{"formula": "BaSrGaTaO6", "sg": "F-43m", "xc": "r²SCAN", "unit cell volume [Å³]": 508.4, "number of formula units Z": 4, "volume per atom [Å³]": 12.71}
{"formula": "Ni₂CuSe₆", "sg": "C2/m", "xc": "r2SCAN+rVV10", "cell volume V [Å³]": 329.1, "number of atoms in the cell": 18, "volume per atom [Å³]": 18.28}
{"formula": "Ca₃Cu₇Al₂", "sg": "R3̄m", "xc": "r²SCAN", "cell volume (hexagonal axes) [Å³]": 594.7, "number of atoms in the cell": 36}
{"formula": "Ca4Mg5Sc", "sg": "P4/mmm", "xc": "GGA-PBEsol", "cell volume V [Å³]": 285.5, "number of atoms in the cell": 10, "volume per atom [Å³]": 28.55}
{"formula": "CuAgHgSnSe₄", "sg": "I4̄", "xc": "LDA", "volume of the unit cell [Å³]": 400.6, "number of atoms in the cell": 16}
{"formula": "MgYPdGa", "sg": "F4̄3m", "xc": "BEEF-vdW", "volume of the unit cell (16 atoms) [Å³]": 321.8, "volume per atom [Å³]": 20.11}
{"formula": "Ga₂TeSe", "sg": "R3m", "xc": "PBE+D3(BJ)", "cell volume (hexagonal axes) [Å³]": 326.4, "number of atoms in the cell": 12, "volume per atom [Å³]": 27.20}
{"formula": "Ge₅S₃Te₂", "sg": "R3̄m", "xc": "SevenNet-l3i5 (machine-learned potential)", "unit-cell volume (hexagonal axes) [Å³]": 685.6, "number of formula units Z": 3}
{"formula": "Au₂SbI", "sg": "P1̄", "xc": "r2SCAN+rVV10", "unit-cell volume [Å³]": 1288, "number of atoms in the cell": 48, "volume per atom [Å³]": 26.84}
{"formula": "Cu₂STe", "sg": "P4̄m2", "xc": "PET-OMat-S (machine-learned potential)", "volume of the conventional unit cell [Å³]": 84.36, "number of atoms in the cell": 4}
{"formula": "Au3Ag4Co2In3", "sg": "P3m1", "xc": "SevenNet-l3i5 (machine-learned potential)", "unit cell volume (12 atoms) [Å³]": 219.1}
{"formula": "SrGaBi", "sg": "Pnma", "xc": "GGA-PBEsol", "cell volume [Å³]": 375.2, "number of formula units Z": 4}
{"formula": "Fe₄CoGe₂", "sg": "R3̄m", "xc": "MACE-MPA-0 (machine-learned potential)", "cell volume V (hexagonal axes) [Å³]": 253.9, "number of formula units Z": 3}
{"formula": "NbPd₂Al", "sg": "P4/mmm", "xc": "MS-B86bl", "volume of the conventional unit cell [Å³]": 60.14, "number of atoms in the cell": 4}
{"formula": "calcium bromide (CaBr₂)", "sg": "Fm3̄m", "xc": "SCAN", "conventional cell volume (12 atoms) [Å³]": 360.2, "volume per atom [Å³]": 30.02}
{"formula": "fcc tin", "xc": "GFN1-xTB (tight binding)", "volume of the conventional unit cell (4 atoms) [Å³]": 80.43, "volume per atom [Å³]": 20.11}
{"formula": "rutile vanadium dioxide", "sg": "P4₂/mnm", "xc": "GGA-PBEsol", "volume of the unit cell [Å³]": 57.66, "number of formula units Z": 2, "volume per atom [Å³]": 9.610}
{"formula": "TaW2S3Se3", "sg": "Cm", "xc": "r2SCAN+D3(BJ)", "volume of the conventional unit cell (Z = 2) [Å³]": 350.7}
{"formula": "Ca₂LaRuO₆", "sg": "R3̄", "xc": "r²SCAN", "remark": "not the ground state", "unit-cell volume (hexagonal axes, Z = 3) [Å³]": 420.8}
{"formula": "CaCo₂SiGe", "sg": "I4mm", "xc": "r²SCAN", "unit cell volume (Z = 2) [Å³]": 153.6}
{"formula": "AlIn₂GaO₆", "sg": "R3", "xc": "GGA-PBEsol", "unit-cell volume (hexagonal axes) [Å³]": 326.7, "number of formula units Z": 3, "volume per atom [Å³]": 10.89}
{"formula": "Sn2Ge3Si3", "sg": "Amm2", "xc": "SCAN", "volume of the conventional unit cell [Å³]": 393.0, "number of formula units Z": 2}
{"formula": "ZrNi₂As₂", "sg": "P3̄m1", "xc": "LDA", "volume of the unit cell [Å³]": 77.11, "number of atoms in the cell": 5}
{"formula": "MnFe₅CoGe", "sg": "Pm", "xc": "GGA-PBEsol", "unit cell volume [Å³]": 178.3, "number of formula units Z": 2, "volume per atom [Å³]": 11.15}